CaBiN (Pmmn) was studied in GGA-PBEsol, where its theoretical density equals 6.896 g/cc, its ⟨dNN⟩ equals 2.241 Å, its a-axis lattice constant equals 4.697 Å, its lattice parameter b equals 4.774 Å, its c equals 5.650 Å and its average distance from the Bi site to the atoms in its nearest-neighbour shell equals 2.155 Å.
Within r²SCAN+rVV10, CuNa2Sb2 (C2/m) is found to have an E_form of -0.3 eV/atom.
ZnS (P3m1) was studied in HSE, where its calculated VBM–CBM gap equals 3.4 eV. In the lab, ZnS (phase not stated) shows a band gap of 3.6 eV (bulk).
Within strained cells' stresses (r²SCAN+rVV10), Ga2Se5 (C2) (temperature: 900, bands: hse06, carriers: holes, doping: 19) is found to have a longitudinal elastic stiffness given to AMSET of 38 GPa.
A random solid solution of Cu1.875Ag1.125PS4 (Pmn21) was studied in HSE, where its Ec(k ≈ (0, 0, 0.4)) − E_VBM equals 2.51 eV.
Within r²SCAN, MgScCu2 (Immm) is found to have an atomic volume of 16 A^3/atom.
Within HSE, the point defect Co_Al in a-Al50N50 (site-averaged) (remark: this method missed its lab check in oxides; a learned potential made the glass) is found to have a vertical level position in the gap measured from EV, charge change +1 to 0 of 1.59 eV, a vertical (Franck–Condon) +1 → 0 transition level below the CBM of 1.96 eV, a vertical level position in the gap measured from EV, charge change 0 to -1 of 1.96 eV, a vertical (Franck–Condon) 0 → -1 transition level below the CBM of 1.56 eV, a vertical level position in the gap measured from EV, charge change -1 to 0 of 0.45 eV and a vertical (Franck–Condon) -1 → 0 transition level below the CBM of 3.02 eV.
Within GGA-PBEsol, NaBaHgBi (F-43m) is found to have an electron effective mass of 0.16 m₀.
Within r²SCAN+rVV10, NpPb2S4 (Pbam) is found to have a shortest Np–S bond length of 2.67 Å and a shortest Pb–S bond length of 2.85 Å.
Ag3Cs3Sb2 (R-3m) was studied in r²SCAN+rVV10 shifted to the HSE06 gap, where its calculated absorption onset relative to the band gap equals 0.22 eV, its direct absorption edge (α = 10 μm⁻¹) equals 2.34 eV, its absorption coefficient at 589 nm from direct transitions equals 2.1 per μm and its maximum theoretical PV efficiency for a 0.5-micrometer-thick absorber (direct absorption only) equals 19.3 %.
Within r²SCAN with spin–orbit coupling, K2NaGaP2 (Ibam) is found to have an undoped Seebeck coefficient at 900 K in the density-of-states scattering model of -961 μV K⁻¹.
TaHfAs (Pnma) was studied in a learned potential, on slabs that it relaxed and DFT didn't, where its ⟨γ⟩_Wulff (MLIP-relaxed slabs, not DFT-relaxed) equals 2.24 J/m², its Wulff area fraction of the main facet family from slabs relaxed with a machine-learning potential but not with DFT equals 27 %, its flatness of the Wulff polyhedron based on surface slabs relaxed only with a machine-learned force field equals 1.04, its equilibrium crystal shape (ECS) elongation from MLFF-relaxed slabs without DFT relaxation equals 1 and its sphericity of the equilibrium crystal shape from slabs relaxed with a machine-learning potential rather than DFT equals 0.96.